According to Boltzmann equation in PET-OMAD, on a structure that the potential relaxed and DFT didn't, Nb₂Au₃Cu₃Se₈ [No. 160] (temperature: 300) has a mean lattice thermal conductivity κL at 300 K (BTE, machine learning potential) of 0.48 W m-1 K-1, a lattice thermal conductivity along the most conductive direction at 300 K from the Boltzmann transport equation with a machine-learned potential of 0.53 W m-1 K-1, a κL along the lowest-κ direction at 300 K (MLIP, BTE) of 0.46 W m-1 K-1, a max/min LTC anisotropy at 300 K (MLIP-BTE) of 1.16, an average isotopically pure lattice thermal conductivity at 300 K (BTE, machine-learning potential) of 0.49 W m-1 K-1 and a MLIP-BTE average phonon linewidth normalized by frequency at 300 K of 4.50 %.
According to Boltzmann equation in PET-OMat, on a structure that the potential relaxed and DFT didn't, AlMnLiF₆ [No. 102] (temperature: 300) has a mean lattice thermal conductivity κL at 300 K (BTE, machine learning potential) of 2.32 W m-1 K-1, a lattice thermal conductivity along the most conductive direction at 300 K from the Boltzmann transport equation with a machine-learned potential of 2.46 W m-1 K-1, a κL along the lowest-κ direction at 300 K (MLIP, BTE) of 2.05 W m-1 K-1, a max/min LTC anisotropy at 300 K (MLIP-BTE) of 1.20, an average isotopically pure lattice thermal conductivity at 300 K (BTE, machine-learning potential) of 2.32 W m-1 K-1 and a MLIP-BTE average phonon linewidth normalized by frequency at 300 K of 6.96 %.
According to Boltzmann equation in PET-MAD, on a structure that the potential relaxed and DFT didn't, BeCuO₂ [No. 131] (temperature: 300) has a mean lattice thermal conductivity κL at 300 K (BTE, machine learning potential) of 50.03 W m-1 K-1, a lattice thermal conductivity along the most conductive direction at 300 K from the Boltzmann transport equation with a machine-learned potential of 56.01 W m-1 K-1, a κL along the lowest-κ direction at 300 K (MLIP, BTE) of 38.07 W m-1 K-1, a max/min LTC anisotropy at 300 K (MLIP-BTE) of 1.47, an average isotopically pure lattice thermal conductivity at 300 K (BTE, machine-learning potential) of 51.99 W m-1 K-1 and a MLIP-BTE average phonon linewidth normalized by frequency at 300 K of 0.73 %.
According to Boltzmann equation in PET-MAD, on a structure that the potential relaxed and DFT didn't, Zn2SiO4 [I-42d] (temperature: 300) has a mean lattice thermal conductivity κL at 300 K (BTE, machine learning potential) of 11.26 W m-1 K-1, a lattice thermal conductivity along the most conductive direction at 300 K from the Boltzmann transport equation with a machine-learned potential of 11.87 W m-1 K-1, a κL along the lowest-κ direction at 300 K (MLIP, BTE) of 10.96 W m-1 K-1, a max/min LTC anisotropy at 300 K (MLIP-BTE) of 1.08, an average isotopically pure lattice thermal conductivity at 300 K (BTE, machine-learning potential) of 11.57 W m-1 K-1 and a MLIP-BTE average phonon linewidth normalized by frequency at 300 K of 1.24 %.